When LaYGa2 (space group Fm-3m) is calculated with r²SCAN, the real part of the dielectric function at 633 nm is -6.9 and the imaginary part of the relative permittivity at 633 nm is 28.

We ran r²SCAN on Au substituting for Cu in chalcopyrite CuGaSe2 (space group I-42d) (1 in 10) and found that its length of lattice vector a is 5.634 Å, its unit-cell parameter c is 11.13 Å, its average distance from the impurity site to the 4 nearest atoms is 2.575 Å and its atomic volume change ΔΩ/Ω_0 is 1.213 %.

When LaLuB2O6 (space group P-1) is calculated with r²SCAN+U ΔSCF, scaled to measurement, the predicted lowest Ce³⁺ 4f → 5d excitation energy is 3.32 eV.

We ran r²SCAN on La6CoIn2 (space group C2/m) and found that its theoretical band gap is 0.00 eV.

When mobile holes (h⁺) in ScCuGe (space group P-62m) is calculated with HSE06 + SOC, the maximum PF/τ at 300 K is 0.51 ×10¹⁰ W/(m K² s), the maximum PF/τ at 600 K is 2.1 ×10¹⁰ W/(m K² s) and the maximum PF/τ at 900 K is 4.8 ×10¹⁰ W/(m K² s).

We ran r²SCAN+U on h-MnInO3 (space group P63cm) and found that its avg. on-site spring constant k of Mn is 287 N/m, its avg. on-site spring constant k of In is 233 N/m and its avg. on-site spring constant k of O is 197 N/m.

We ran r²SCAN+rVV10 on roubaultite (Cu2U3O8(CO3)2(OH)2·4H2O) and found that its theoretical smallest direct band-gap energy E_g,dir is 1.70 eV and its theoretical E_gap with SO coupling is 1.54 eV.

When BeCu4S4Te (space group R3m) is calculated with r²SCAN, the formation enthalpy is -0.40 eV/atom.

We ran r²SCAN on YPdAu4 (space group R3m) (remark: metallic, and in good metals electrons carry most of the heat) and found that its ratio of bulk modulus to shear modulus is 4.22, its longitudinal sound velocity is 3.50 km s⁻¹, its shear-wave speed c_s is 1.49 km s⁻¹, its mean sound velocity v_m is 1.68 km s⁻¹, its Debye temperature is 188 K and its minimum lattice contribution to the thermal conductivity is 0.51 W m⁻¹ K⁻¹.

We ran r²SCAN+rVV10 shifted to the HSE06 gap on C12H8N4NiO2 (space group P21/c) and found that its direct optical absorption onset E_onset at 1 μm⁻¹ is 3.10 eV, its theoretical excess of the optical onset over the energy gap is 0.06 eV, its direct optical absorption onset E_onset at 10 μm⁻¹ is 3.18 eV, its direct optical absorption coefficient α at λ = 589 nm is 0.00 per μm and its ideal solar cell efficiency for a 0.5 μm thick absorber with direct absorption only is 3.5 %.

We ran r²SCAN+rVV10 on a cubic Y3Al5O12(110)/monoclinic TiS3(001) stack and found that its shortest film–substrate distance is 2.58 Å.

When Ti5NbC6 (space group C2/m) is calculated with r²SCAN with the coupling to phonons, the γ (r2SCAN) is 7.07 mJ/(mol K²).

We ran r²SCAN + SOC on SrBiTaO6 (space group P-31c) and found that its VB spin splitting is 0.00 meV, its k-linear spin-splitting coefficient of the valence band is 0.00 eV Å, its SOC-induced conduction-band spin splitting is 0.00 meV and its conduction band spin splitting parameter α_c is 0.00 eV Å.

When La3PtIn (space group C2/m) is calculated with r²SCAN, the real part of the dielectric function at 633 nm is -5.7 and the imaginary part of the relative permittivity at 633 nm is 19.

When BiSF (space group P63/mmc) is calculated with r²SCAN, the energy separation between the two highest valence bands is 0.00 eV.

We ran r²SCAN with HSE06 band edges on Zn on the N site (Zn_N) in Ba2ZnN2 (space group I4/mmm) (under the most favorable growth conditions for the defect) (remark: further charges may be stable) and found that its formation energy in the -2 charge state with the Fermi level at the valence band maximum is 5.43 eV and its formation energy in the -3 charge state with the Fermi level at the valence band maximum is 7.08 eV.